{"formula": "CaYAgAu", "sg": "F4̄3m, cubic", "case": "197Au Mössbauer parameters", "xc": "r²SCAN", "ΔEQ(Au) [mm/s]": 0.00}
{"formula": "PdAgAu₂", "sg": "Fm3̄m, cubic", "case": "197Au Mössbauer parameters", "xc": "r²SCAN", "ΔEQ(Au) [mm/s]": 0.00}
{"formula": "Ba2Sr6Au", "sg": "Fm-3m", "case": "197Au Mössbauer spectrum", "xc": "r²SCAN", "ΔEQ(Au) [mm/s]": 0.00}